Computed values

[r2SCAN+SOC] ZnPtSn in No. 216: cell volume = 233.7 Å³, number of formula units Z = 4
[WC] ordered Sn0.5Ge0.5 in No. 194: cell volume (4 atoms) = 97.91 Å³
[PET-OMAD-S (machine-learned potential)] rhombohedral KNbO3 in R3m: unit-cell volume (hexagonal axes, Z = 3) = 192.9 Å³
[HSE06] YCdSi in No. 189: conventional cell volume (9 atoms) = 193.3 Å³
[LDA] SnGe5C2 in No. 156: conventional cell volume = 153.2 Å³, number of formula units Z = 1
[r²SCAN] Cu2Al2TeSe3 in C2: unit cell volume = 367.7 Å³, number of formula units Z = 2, volume per atom = 22.98 Å³
[HSE06] In3Al3P2Sb4 in No. 156: cell volume = 347.1 Å³, number of atoms in the cell = 12
[PET-OMat-S (machine-learned potential)] NbMoGe4 in No. 12: unit cell volume = 191.9 Å³, number of formula units Z = 2
[r²SCAN] VMn2B4 in No. 71: unit cell volume = 114.1 Å³, number of atoms in the cell = 14, volume per atom = 8.150 Å³
[r2SCAN+rVV10] IrZn2Sb in Cmc21: cell volume = 1374 Å³, number of atoms in the cell = 80
[rigid-ion Morse (force field)] SnSiO4 in Pmmm: unit-cell volume = 122.0 Å³, number of atoms in the cell = 12
[WC] beta-TiPt: unit cell volume = 31.10 Å³, number of formula units Z = 1, volume per atom = 15.55 Å³
[GGA-PBEsol] CoNiCuAl3 in Amm2: cell volume (Z = 2) = 143.2 Å³, volume per atom = 11.93 Å³
[GGA-PBEsol] Cs4Na2Li2Te3Se in No. 42: unit cell volume = 1694 Å³, number of atoms in the cell = 48, volume per atom = 35.30 Å³
[LDA] SrNb2Au2 in No. 139: cell volume (Z = 2) = 209.6 Å³, volume per atom = 20.96 Å³
[r²SCAN] Ag3F8 in P-1: unit-cell volume = 168.5 Å³, number of formula units Z = 1, volume per atom = 15.32 Å³